Within DFT-LDA, Hf2VS6 (#148) (ε_biax = +3% in the (0001) plane) is found to have a net spin moment of 0.11 μB per atom. Ca2PtIrO6 (C2/m) was studied in r2SCAN meta-GGA, where its energy above the hull (EAH) equals 5 meV/atom, its energy of cohesion equals 5.25 eV atom⁻¹, its crystal density equals 8.23 g/cm³, its E_form (SOC) equals -1.867 eV atom⁻¹ and its spin-orbit-corrected cohesive energy E_coh equals 5.14 eV atom⁻¹. Within r²SCAN+rVV10 and r²SCAN, Cd5Se4S (P3m1) is found to have a k²_max (thickness-shear mode) of 3.9 %, a maximum effective transverse piezoelectric coefficient e31,f of 0.37 C/m2 and a maximum thin-film energy harvesting figure of merit of 1.6 GPa. Within r²SCAN+U, Rb2UI4Cl2 (#12) is found to have a m*_DOS (electrons) of 10 m_0, an effective DOS Nc (T = 300 K) of 7.9e+20 cm⁻³, a spacing of the two lowest conduction bands in the spin channel of the CBM of 0.00 eV, a ΔE from CBM to opposite-spin CBM of 0.96 eV, an effective mass (holes) of 1.6 m_0 and a mdh* of 0.99 m_0. Within r2SCAN meta-GGA, PbSc4Se3 (#139) is found to have a bulk modulus B0 of 79 GPa. Na3TaSe2S2 (#42) was studied in HISS, where its enthalpy of mixing ΔH_mix from the I-42m end members Na3TaS4 and Na3TaSe4 equals 1.041 meV/atom. Bi2Sb2Te3 (#166) was studied in r²SCAN+rVV10, where its net spin moment equals 0.00 μB per atom. Within r2SCAN meta-GGA, Mg5Pt3 (#12) is found to have an energy width ΔE of the hyperbolic window of 0.00 eV and an absorptive part ε2 of the interband dielectric function averaged from 800 to 2500 nm of 50. Within r2SCAN meta-GGA, CaPt8P2 (#12) is found to have a reflectance at a wavelength of 450 nm of 53 %, a reflectance at a wavelength of 550 nm of 55 %, a reflectance at a wavelength of 633 nm of 58 % and a reflectance at a wavelength of 650 nm of 59 %. LaAgOSe (#129) was studied in r2SCAN meta-GGA, where its vib. free energy (50 K) equals 31 meV/atom, its vib. free energy (100 K) equals 26 meV/atom, its vib. free energy (200 K) equals 3 meV/atom, its vib. free energy (298 K) equals -30 meV/atom, its vib. free energy (600 K) equals -173 meV/atom and its vib. free energy (1000 K) equals -423 meV/atom. SrZn2 (#74) was studied in r2SCAN meta-GGA, where its average Bader volume of Sr equals 20.3 Å^3 and its average Bader volume of Zn equals 24.8 Å^3. Gd on In's site in amorphous In2O3 was studied in HSE06 hybrid DFT (remark: this method failed its lab check; a learned potential made the glass), where its CTL standard deviation across sites, (+1/0), relative to E_VBM equals 0.19 eV. Within r2SCAN meta-GGA, Ca2RuIrSi2 (#115) is found to have a 4d orbital population per Ru atom (occupied states) of 7.7, a centroid of the occupied Ru 4d PDOS (EF = 0) of -2.66 eV, a 5d orbital population per Ir atom (occupied states) of 8.3, a centroid of the occupied Ir 5d PDOS (EF = 0) of -3.52 eV, a 3p orbital population per Si atom (occupied states) of 3.2 and a centroid of the occupied Si 3p PDOS (EF = 0) of -3.47 eV. KNbSe2(0001) surface (#160) was studied in r²SCAN+rVV10 (remark: may be polar), where its specific surface energy equals 0.64 J/m^2. Sr2Pt6BSb (#166) was studied in r2SCAN meta-GGA, where its ρλ product along the least favorable axis equals 28.7 ×10⁻¹⁶ Ω m². Ba4OCl6 (#186) was studied in HSE06 hybrid DFT, where its theoretical smallest direct band-gap energy Eg,dir equals 6.02 eV. Within HSE06 hybrid DFT, the (010) surface of Sc2Zr2O7 (C2/m) (13.3 Å film) is found to have a VBM depth below vacuum of 7.79 eV. Within r²SCAN+rVV10 with HSE06 band edges, cubic CeO2 (111) on orthorhombic La3TaO7 (110) is found to have a valence-band edge of CeO2 above that of La3TaO7 of -0.823 eV and a conduction-band edge of CeO2 above that of La3TaO7 of -2.27 eV. Within r²SCAN+rVV10, Mg8Zn3SnTe12 (#1) is found to have a ΔEf of -0.79 eV atom⁻¹. Ra3TiS5 (I4/mcm) was studied in r²SCAN+rVV10, where its Ti–S nearest-neighbor distance equals 2.24 Å and its Ra–S nearest-neighbor distance equals 3.19 Å. Within DFT (PBEsol), LaLuCu2O2S2 (#99) is found to have a wavenumber of the lowest-lying optical phonon at the Brillouin zone centre (negative if imaginary) of 52.53 cm^-1, a mean electronic dielectric constant ε∞ of 7.804 and a mean long-wavelength refractive index of 2.794. Sc6NiZn5 (#65) was studied in r2SCAN meta-GGA, where its reflectance at a wavelength of 450 nm equals 45 %, its reflectance at a wavelength of 550 nm equals 45 %, its reflectance at a wavelength of 633 nm equals 46 % and its reflectance at a wavelength of 650 nm equals 46 %. Cs2Ag2NpSe4 (#12) was studied in r²SCAN+rVV10, where its hole effective mass along the b axis equals 0.46 m_0 and its hole mass along the a-axis equals 2.9 m_0. Within r²SCAN+rVV10, Cd4TeSe2S (#121) (remark: without LO-TO splitting) is found to have a highest Γ-point phonon frequency of 269 cm^-1.